Computed values

Compound, Symmetry, Method, Lowest zone-centre optic mode frequency (negative when imaginary) [1/cm]
Na1 S1 Se1 Y1, "R3m, rhombohedral", DFT-HSE06, 118.9